When ordered Mg₀.₂₅Zn₀.₇₅Se (I4̄2m, no. 121) is calculated with a search for surface states (r2SCAN) (remark: may differ on a face or cut of like energy), the calculated reach of empty surface states into the gap is 0.00 eV, the calculated reach of filled surface states into the gap is 0.02 eV and the calculated part of the gap that surface states fill is 0.02 eV.